When YCoNi2 (R-3m) is calculated with DFT-r2SCAN, the formation energy is -0.23 eV/atom.
We ran DFT-PBEsol on SnSc2C (R-3m, #166) and found that its density of states within about 0.2 eV of the Fermi level is 0.384 states/eV per atom, its mean Fermi velocity is 5.122 10⁵ m/s, its shear modulus (Hill average) is 64.41 GPa, its Young's modulus (Hill average) is 158.8 GPa, its elastic constant C11 is 203.8 GPa and its elastic constant C12 is 60.11 GPa.
We ran DFT-r2SCAN on Cu3LiRb4F12 (I4/mmm, #139) and found that its largest spin moment within a sphere is 1.07 μB.
We ran r²SCAN+rVV10 on Immm Ti3B4(001) on P21212 Pd7Se4(010) and found that its work of separation is 3.58 J/m², its shortest distance across is 2.30 Å and its contact potential is -1.05 eV.
We ran DFT-r2SCAN on L12 hafnium trialuminide and found that its plasma energy is 7.3 eV, its root mean square Fermi speed is 0.94 ×10⁶ m/s, its states of both spins at Fermi level is 0.39 per eV per atom, its electron phonon coupling lambda is 0.38, its transport electron phonon coupling is 0.41 and its phonon energy below which half of the transport coupling lies is 25 meV.
When Bi3Pd4Sr2 (Cmce, #64) is calculated with DFT-r2SCAN, the states at the Fermi level is 0.33 per eV per atom.
When ScYBa3S6 (R-3c, #167) is calculated with r²SCAN+rVV10, the vibrational free energy (50 K) is 32 meV/atom, the vibrational free energy (100 K) is 28 meV/atom, the vibrational free energy (200 K) is 9 meV/atom, the vibrational free energy (298 K) is -20 meV/atom, the vibrational free energy (600 K) is -153 meV/atom and the vibrational free energy (1000 K) is -389 meV/atom.
When Rh6VGe (P4/mmm, #123) is calculated with DFT-r2SCAN, the electrons per atom (filled shells, Ge 4p) is 2.7 and the band centre from the Fermi level (filled shells, Ge 4p) is -4.72 eV.